Calculated properties

When NaLi5F6 (C2/m) is calculated with DFT (r2SCAN), the enthalpy of formation is -3.10 eV/atom. When Y4RuIn3 (P4/mmm) is calculated with DFT (r2SCAN), the Y 4d electron count per atom (filled states) is 2.1, the normalized first moment of the occupied Y 4d projected density of states about E_F is -1.95 eV, the Ru 4d electron count per atom (filled states) is 7.4, the normalized first moment of the occupied Ru 4d projected density of states about E_F is -1.90 eV, the In 5s electron count per atom (filled states) is 1.2 and the normalized first moment of the occupied In 5s projected density of states about E_F is -5.82 eV. When ThCr2Si2-type SmCo2P2 ([001] axis strained uniaxially by -0.8%) is calculated with BEEF-vdW, the density of states within about 0.2 eV of the Fermi energy is 1.595 states/eV per atom, the spin polarisation of the electronic states near the Fermi level is 71.53 %, the largest atomic spin magnetic moment is 5.400 μ_B, the E_strain is 0.205 meV/atom and the stress along the uniaxial loading direction (positive for tension) is -0.450 GPa. When cubic MgTi2O4 is calculated with DFT (LDA), the volume is 10.5 Å³ per atom.